Calculated properties

With r²SCAN, we obtain for tetragonal AlCuSe4Zn2 (space group I-42m, no. 121) a magnetic moment per formula unit of 0.00 μB.

With r²SCAN+U+rVV10, we obtain for monoclinic Fe14H4O23 (space group C2, no. 5) a magnetic moment per formula unit of 0.00 μB.

Calculations on double perovskite MgO6Pb2Te (space group R-3, no. 148) with r²SCANh yield a magnetic moment per formula unit of 0.00 μB.

With r²SCAN+rVV10, we obtain for cubic AmFr2I6Na (space group Fm-3m, no. 225) a magnetic moment per formula unit of 6.0 μB.